Computed values

Within r²SCAN+rVV10, monoclinic HfS₃(001) grown on cubic GaSb(110) is found to have a work of separation of 0.244 J/m², a shortest distance across of 3.63 Å and an interface dipole of 0.154 eV. Within r²SCAN, Y3Co7Si2 (space group R-3m) is found to have a nearest neighbours (Co–Si) of 2.31 Å, a nearest neighbours (Co–Co) of 2.48 Å, a nearest neighbours (Y–Co) of 2.94 Å and a nearest neighbours (Y–Si) of 2.97 Å. the barium nickel ruthenium oxide Ba₂NiRuO₆ (space group P6₃/mmc) was studied in r²SCAN+U, where its electrons per atom (filled shells, O 2p) equals 5.1 and its band centre from the Fermi level (filled shells, O 2p) equals -2.66 eV. Y3AgIn5 (space group P-62m) was studied in r²SCAN, where its interband ε2 (0.5 eV) equals 41, its interband ε2 (0.75 eV) equals 33, its interband ε2 (1 eV) equals 26, its interband ε2 (1.25 eV) equals 30, its interband ε2 (1.5 eV) equals 30 and its interband ε2 (2 eV) equals 20. Within r²SCAN, the Co-Ni-Ir compound CoNi₄Ir₂ (space group C2/m) is found to have a resistivity times mean free path along worst axis of 13.2 ×10⁻¹⁶ Ω m² and a spin polarisation of current of 16 %. Substitutional Cr on the vanadium site in vanadium ruthenium silicide VRu₂Si (space group P4/mmm) (1/8 substitution) was studied in r²SCAN+rVV10 (remark: doubtful), where its density of states within about 0.4 eV of the Fermi level equals 0.601 states/eV per atom and its net spin moment of the cell equals 8.262 μB. Sc5Ni4Ru (space group P4/mmm) was studied in r²SCAN, where its absorption of a small sphere in water (400 to 700 nm) equals 19 μm²/μm³ and its absorption of a small sphere in water (700 to 1350 nm) equals 7.9 μm²/μm³. InGa3P4 (space group P3m1) (-1.2% biaxial strain in the (10-10) plane) was studied in r²SCAN, where its lowest optical phonon at the zone centre (negative if imaginary) equals 52.24 cm⁻¹. Within vdW-DF2, the strontium lutetium iron oxide Sr₂LuFeO₆ (space group Fm-3m) (remark: not the ground state) is found to have a largest spin moment on one atom of 2.296 μB. the lutetium scandium oxide LuSc₃O₆ (space group R-3) was studied in GGA-PBEsol, where its shear modulus (Hill average) equals 80.64 GPa, its Young's modulus (Hill average) equals 204.6 GPa, its elastic constant C11 equals 317.0 GPa, its elastic constant C12 equals 121.2 GPa and its elastic constant C13 equals 73.26 GPa. Within r²SCAN, KIn2F7 (space group Immm) is found to have a mean Bader charge (K) of 0.92 e, a mean Bader charge (In) of 2.23 e and a mean Bader charge (F) of -0.77 e. the Ta-Rh-Pd compound TaRhPd (space group Cmcm) was studied in r²SCAN, where its reflectance (450 nm) equals 55 %, its reflectance (550 nm) equals 53 %, its reflectance (633 nm) equals 54 % and its reflectance (650 nm) equals 54 %.